Simulation summary

formula	space group	method	sizes of spin moments (with spin-orbit coupling, Pa) [μB]	net spin moment (with spin-orbit coupling) [μB per formula unit]
PaFe<sub>4</sub>P<sub>12</sub>	Im-3, no. 204	DFT-r2SCAN	0.71	0.95